Computed values

Within r2SCAN+U, MnP3O9 [P-1] is found to have a largest on-site spin moment (sphere-integrated) of 3.32 μB.
Within DFT (r2SCAN), cubic Ga1 Ge1 Ir1 Ru1 [F-43m] (remark: metallic, and in good metals electrons carry most of the heat) is found to have a Pugh's ratio B/G of 3.03, a longitudinal sound velocity of 5.10 km s⁻¹, a transverse sound velocity of 2.44 km s⁻¹, a mean sound speed of 2.75 km s⁻¹, a Debye temperature (Θ_D) of 341 K and a κ_min of 0.97 W m-1 K-1.